Calculated properties

[DFT (r2SCAN)] NiRuGe2 in Pmc21: optical dielectric constant (real part, 633 nm) = 8.1, imaginary part of the dielectric function at 633 nm = 18
[DFT (r2SCAN)] Sc4PdPtCu2 in R-3m: optical dielectric constant (real part, 633 nm) = -4.0, imaginary part of the dielectric function at 633 nm = 5.9
[DFT (r2SCAN)] CuMg5 in No. 123: optical dielectric constant (real part, 633 nm) = -31, imaginary part of the dielectric function at 633 nm = 12
[DFT (r2SCAN)] NiPd3Zn12 in No. 123: optical dielectric constant (real part, 633 nm) = -5.7, imaginary part of the dielectric function at 633 nm = 9.4
[DFT (r2SCAN)] C2InSV4 in No. 187: optical dielectric constant (real part, 633 nm) = 1.8, imaginary part of the dielectric function at 633 nm = 19
[r2SCAN+rVV10] FrPd2Sb in No. 59: optical dielectric constant (real part, 633 nm) = 2.3, imaginary part of the dielectric function at 633 nm = 5.1
[DFT (r2SCAN)] MgNiAl in Imma: optical dielectric constant (real part, 633 nm) = -5.2, imaginary part of the dielectric function at 633 nm = 19
[r2SCAN+rVV10] Ag3Ba2MgSb4 in No. 115: optical dielectric constant (real part, 633 nm) = 11, imaginary part of the dielectric function at 633 nm = 9.2
[DFT (r2SCAN)] Mg2Pd5Si in No. 55: optical dielectric constant (real part, 633 nm) = -12, imaginary part of the dielectric function at 633 nm = 21
[DFT (r2SCAN)] CaZrZn2 in P4/mmm: optical dielectric constant (real part, 633 nm) = 2.6, imaginary part of the dielectric function at 633 nm = 22
[DFT (r2SCAN)] Co3Pd5 in P4/mmm: optical dielectric constant (real part, 633 nm) = -13, imaginary part of the dielectric function at 633 nm = 22
[DFT (r2SCAN)] discandium carbide (Sc2C) in No. 194: optical dielectric constant (real part, 633 nm) = 7.7, imaginary part of the dielectric function at 633 nm = 11
[DFT (r2SCAN)] La5PdSn2 in Pbam: optical dielectric constant (real part, 633 nm) = -0.13, imaginary part of the dielectric function at 633 nm = 16
[DFT (r2SCAN)] TaV8W3 in P3m1: optical dielectric constant (real part, 633 nm) = 9.4, imaginary part of the dielectric function at 633 nm = 37
[DFT (r2SCAN)] GdCu5 in F-43m: optical dielectric constant (real part, 633 nm) = -4.5, imaginary part of the dielectric function at 633 nm = 23
[DFT (r2SCAN)] Bi2NiZr4 in No. 140: optical dielectric constant (real part, 633 nm) = 4.1, imaginary part of the dielectric function at 633 nm = 16
[DFT (r2SCAN)] AlHfNi in No. 189: optical dielectric constant (real part, 633 nm) = 8.0, imaginary part of the dielectric function at 633 nm = 29
[DFT (r2SCAN)] Ag7Au2 in P-62m: optical dielectric constant (real part, 633 nm) = -18, imaginary part of the dielectric function at 633 nm = 2.6
[DFT (r2SCAN)] CuMg3Sn2Y3 in No. 189: optical dielectric constant (real part, 633 nm) = -5.4, imaginary part of the dielectric function at 633 nm = 26
[DFT (r2SCAN)] GaMg2Pt2 in No. 15: optical dielectric constant (real part, 633 nm) = -3.6, imaginary part of the dielectric function at 633 nm = 14
[DFT (r2SCAN)] Ag6AlGa5 in No. 12: optical dielectric constant (real part, 633 nm) = -23, imaginary part of the dielectric function at 633 nm = 20
[DFT (r2SCAN)] Pd3S in No. 63: optical dielectric constant (real part, 633 nm) = -6.4, imaginary part of the dielectric function at 633 nm = 14
[DFT (r2SCAN)] YVFe4 in F-43m: optical dielectric constant (real part, 633 nm) = -8.3, imaginary part of the dielectric function at 633 nm = 28
[DFT (r2SCAN)] MgPd5Si2 in Immm: optical dielectric constant (real part, 633 nm) = -4.1, imaginary part of the dielectric function at 633 nm = 17
[DFT (r2SCAN)] Au2PtSn8 in No. 12: optical dielectric constant (real part, 633 nm) = -25, imaginary part of the dielectric function at 633 nm = 28
[DFT (r2SCAN)] FeOs2Be3 in P63/mmc: optical dielectric constant (real part, 633 nm) = -8.9, imaginary part of the dielectric function at 633 nm = 25
[DFT (r2SCAN)] BMgPdRh2 in No. 123: optical dielectric constant (real part, 633 nm) = -1.9, imaginary part of the dielectric function at 633 nm = 25
[DFT (r2SCAN)] Cu3Pd2Y in No. 191: optical dielectric constant (real part, 633 nm) = -6.8, imaginary part of the dielectric function at 633 nm = 15
[DFT (r2SCAN)] La2Ni4AlSn3 in P-4m2: optical dielectric constant (real part, 633 nm) = -0.83, imaginary part of the dielectric function at 633 nm = 13
[DFT (r2SCAN)] Ni8RuS8 in Fm-3m: optical dielectric constant (real part, 633 nm) = 2.2, imaginary part of the dielectric function at 633 nm = 25
[DFT (r2SCAN)] tau-B6Ni21Sc2: optical dielectric constant (real part, 633 nm) = -3.0, imaginary part of the dielectric function at 633 nm = 18
[DFT (r2SCAN)] AgAu2Ca in No. 123: optical dielectric constant (real part, 633 nm) = -12, imaginary part of the dielectric function at 633 nm = 12